Computed values

[G0W0 from r2SCAN] D019 YAl3 (space group P63/mmc): lifetime of electrons at 2 eV by G0W0 = 15.8 fs, inelastic mean free path of electrons at 2 eV by G0W0 = 9.5 nm, inelastic mean free path of electrons at 5 eV by G0W0 = 1.2 nm, lifetime of holes at 2 eV by G0W0 = 8.5 fs, inelastic mean free path of holes at 2 eV by G0W0 = 4.7 nm
[G0W0 from r2SCAN] trigonal HfTa3C2 (space group P-3m1): lifetime of electrons at 2 eV by G0W0 = 10.1 fs, inelastic mean free path of electrons at 2 eV by G0W0 = 5.2 nm, inelastic mean free path of electrons at 5 eV by G0W0 = 0.68 nm, lifetime of holes at 2 eV by G0W0 = 3.9 fs, inelastic mean free path of holes at 2 eV by G0W0 = 1.1 nm
[G0W0 from r2SCAN] tetragonal CaNiBN (space group P4/nmm), start: r²SCAN: lifetime of electrons at 2 eV by G0W0 = 4.8 fs, inelastic mean free path of electrons at 2 eV by G0W0 = 2.9 nm, lifetime of holes at 2 eV by G0W0 = 8.0 fs, inelastic mean free path of holes at 2 eV by G0W0 = 1.3 nm, inelastic mean free path of electrons at 5 eV by G0W0 = 1.1 nm
[G0W0 from r2SCAN] orthorhombic TiGe2 (space group Cmcm): lifetime of electrons at 2 eV by G0W0 = 5.9 fs, inelastic mean free path of electrons at 2 eV by G0W0 = 1.65 nm, inelastic mean free path of electrons at 5 eV by G0W0 = 0.9 nm, lifetime of holes at 2 eV by G0W0 = 11.8 fs, inelastic mean free path of holes at 2 eV by G0W0 = 6.6 nm